Task: estimate the MACE-MPA-0+D3(BJ) (machine-learned potential) result for BaCu2O2 [I41/amd].
Answer: cell volume 325.9 Å³ and number of atoms in the cell 20

Task: estimate the r2SCAN+rVV10 result for cubic (NO)(AsF6) [I213, #199].
Answer: volume of the unit cell (72 atoms) 889.9 Å³ and volume per atom 12.36 Å³

Task: estimate the MACE-MPA-0 (machine-learned potential) result for cubic molybdenum thallium fluoride (MoTlF6) [Fm-3m, #225].
Answer: cell volume V 936.2 Å³, number of atoms in the cell 32 and volume per atom 29.26 Å³

Task: estimate the rev-vdW-DF2 result for monoclinic In7GaTe4Se4 [Pm, #6].
Answer: conventional cell volume 518.4 Å³, number of atoms in the cell 16 and volume per atom 32.40 Å³

Q: What does PBEsol give for monoclinic barium zinc mercury oxide (Ba4ZnHgO6) [Cc, #9]?
A: The unit-cell volume is 861.4 Å³, the number of atoms in the cell is 48 and the volume per atom is 17.95 Å³.

Q: What does LDA give for cubic iron silicide (FeSi) [F-43m, #216] (remark: doubtful)?
A: The unit cell volume is 126.6 Å³ and the number of formula units Z is 4.

Q: What does HSE06 give for trigonal magnesium zinc oxide (MgZn3O4) [P3m1, #156]?
A: The volume of the conventional unit cell is 95.28 Å³ and the number of formula units Z is 1.

Q: What does LDA give for tetragonal La-Co-Ag compound LaCo2Ag [P4/mmm, #123]?
A: The unit-cell volume (4 atoms) is 62.56 Å³.

Task: estimate the r2SCAN result for orthorhombic barium zinc silicide (Ba3ZnSi3) [Imm2, #44].
Answer: volume of the conventional unit cell 415.4 Å³ and number of atoms in the cell 14

Q: What does PET-OMAD-S (machine-learned potential) give for orthorhombic Al2Ga2P2NSb [Pmm2, #25]?
A: The cell volume (8 atoms) is 150.5 Å³.

Task: estimate the PBEsol result for Pb4Hf2Sb2O13 [Imm2].
Answer: unit-cell volume (Z = 2) 600.9 Å³

Q: What does r2SCAN give for cubic lithium silver copper fluoride (Li4AgCu3F12) [Im-3, #204]?
A: The unit-cell volume is 401.2 Å³, the number of atoms in the cell is 40 and the volume per atom is 10.03 Å³.

Q: What does r2SCAN give for triclinic barium indium plutonium oxide (Ba2InPuO6) [P-1, #2]?
A: The unit cell volume (Z = 1) is 155.6 Å³ and the volume per atom is 15.56 Å³.

Task: estimate the r2SCAN result for tetragonal hafnium titanium nitride (Hf2TiN3) [I4/mmm, #139].
Answer: cell volume V 132.4 Å³ and number of formula units Z 2

Q: What does MACE-MPA-0 (machine-learned potential) give for Mg2Mn4S5Se [P3m1]?
A: The unit cell volume is 281.7 Å³ and the number of formula units Z is 1.

Q: What does MACE-MPA-0+D3(BJ) (machine-learned potential) give for SiSe2 [P21/c]?
A: The unit cell volume (Z = 4) is 320.8 Å³ and the volume per atom is 26.73 Å³.

Q: What does PBEsol give for Ba6Sr2CaZn3 [Cmm2] (remark: doubtful: it relaxed to a cell whose proportions differ from the given one's by over 8%)?
A: The unit cell volume is 991.5 Å³ and the number of formula units Z is 2.

Task: estimate the PET-OMat-S (machine-learned potential) result for tetragonal tungsten zinc silicide (W2ZnSi3) [P4mm, #99].
Answer: unit cell volume 84.75 Å³ and number of formula units Z 1

Q: What does MACE-MPA-0 (machine-learned potential) give for rhombohedral scandium indium gallium oxide (Sc2InGaO6) [R3, #146]?
A: The conventional cell volume (hexagonal axes) is 353.2 Å³, the number of atoms in the cell is 30 and the volume per atom is 11.77 Å³.

Task: estimate the PBE result for orthorhombic LuReO2N2 [Cmcm, #63].
Answer: unit cell volume 379.7 Å³ and number of atoms in the cell 24

Q: What does r2SCAN give for tetragonal titanium niobium silicide (Ti2NbSi2) [P4/mbm, #127]?
A: The cell volume (Z = 2) is 153.5 Å³.

Task: estimate the r2SCAN result for orthorhombic K-Ca-Bi compound KCaBi [Pnma, #62].
Answer: volume of the unit cell 455.3 Å³, number of formula units Z 4 and volume per atom 37.94 Å³

Task: estimate the r2SCAN+rVV10 result for trigonal strontium scandium indium bromide (SrScInBr6) [P-31c, #163].
Answer: unit cell volume (Z = 2) 630.2 Å³

Q: What does r2SCAN give for SrLaO2(O2) [Cm]?
A: The cell volume V (Z = 2) is 199.0 Å³.

Q: What does PBE give for tetragonal dysprosium chromium platinum antimonide (Dy3CrPt2Sb3) [I41md, #109]?
A: The unit cell volume (Z = 4) is 864.7 Å³.

Task: estimate the PBEsol result for rhombohedral Zr-Rh-Al-Bi compound Zr2Rh4AlBi [R-3m, #166].
Answer: cell volume (hexagonal axes) 401.9 Å³ and number of formula units Z 3

Task: estimate the r2SCAN result for trigonal ruthenium iridium oxide (Ru2IrO6) [P321, #150].
Answer: volume of the conventional unit cell (Z = 3) 281.1 Å³

Task: estimate the r2SCAN result for monoclinic lithium strontium gallium nitride (LiSrGaN2) [P21/c, #14].
Answer: unit cell volume 261.8 Å³ and number of atoms in the cell 20

Q: What does r2SCAN give for Sr3Ca5In2Bi2 [Fmm2]?
A: The cell volume V is 1755 Å³ and the number of atoms in the cell is 48.

Task: estimate the PBEsol result for orthorhombic Mg2Cd2S3Se [Pmm2, #25].
Answer: conventional cell volume 195.6 Å³ and number of atoms in the cell 8

Task: estimate the HSE06 result for Cs2InBr4Cl [I4mm].
Answer: volume of the conventional unit cell (16 atoms) 680.2 Å³ and volume per atom 42.51 Å³

Task: estimate the GFN1-xTB (tight binding) result for rhombohedral GeSi3 [R3m, #160].
Answer: volume of the conventional unit cell (hexagonal axes) 270.3 Å³, number of formula units Z 3 and volume per atom 22.53 Å³